Simulation summary

| compound | space group | method | result |
|---|---|---|---|
| monoclinic RuSiO4 | No. 5 | r2SCAN | volume of the conventional unit cell 1799 Å³; number of atoms in the cell 156 |
| rhombohedral La2PbTe | No. 166 | r2SCAN+rVV10 | volume of the conventional unit cell (hexagonal axes, 12 atoms) 424.0 Å³; volume per atom 35.33 Å³ |
| tetragonal Lu2Ge2O7 (lutetium digermanate) | No. 96 | MACE-MPA-0 (machine-learned potential) | volume of the conventional unit cell (Z = 4) 559.6 Å³ |
| monoclinic C10H6O6 | No. 15 | r2SCAN+rVV10 | volume of the conventional unit cell 845.7 Å³; number of formula units Z 4 |
| orthorhombic SbTaO4 | No. 36 | PBEsol | volume of the conventional unit cell (Z = 4) 328.8 Å³ |
| monoclinic Na2ZnFe(PO4)2 | No. 14 | r2SCAN+U | volume of the conventional unit cell 306.3 Å³; number of atoms in the cell 28 |
| tetragonal Hf2NbAg | No. 123 | r2SCAN | volume of the conventional unit cell 79.14 Å³; number of atoms in the cell 4; volume per atom 19.79 Å³ |
| LaIr2Ge2 | P4/nmm | PET-MAD-S 1.6 (machine-learned potential) | volume of the conventional unit cell 186.3 Å³; number of atoms in the cell 10 |
| rhombohedral NaLiAs2F12 | No. 166 | PBE | volume of the conventional unit cell (hexagonal axes, 48 atoms) 745.2 Å³; volume per atom 15.53 Å³ |
| Cs2AgGaCl6 | Fm-3m | PBEsol | volume of the conventional unit cell (40 atoms) 1043 Å³; volume per atom 26.07 Å³ |
| Heusler TiCu2Al | - | vdW-DF2 | volume of the conventional unit cell (16 atoms) 231.9 Å³ |
| fcc elemental iron | No. 225 | PET-OMat-S (machine-learned potential) | volume of the conventional unit cell 41.33 Å³; number of atoms in the cell 4 |
| rhombohedral ordered Ta0.5Nb0.5S2 | No. 160 | HSE06+D3(BJ) | volume of the conventional unit cell (hexagonal axes, 18 atoms) 320.8 Å³ |
| Cd2O(OH)2 | P-3m1 | r2SCAN+rVV10 | volume of the conventional unit cell (Z = 1) 76.16 Å³ |
| tetragonal CsAlI4 (caesium tetraiodoaluminate) | No. 121 | r2SCAN+rVV10 | volume of the conventional unit cell (Z = 2) 599.8 Å³ |
| trigonal SrYPd2Ga2 | No. 164 | r2SCAN | volume of the conventional unit cell (Z = 1) 133.1 Å³ |